## ZrSiSb₂ in Amm2, #38
LDA results
remark: doubtful: it includes the strain energy of another functional's geometry
heat of formation: -0.5 eV/atom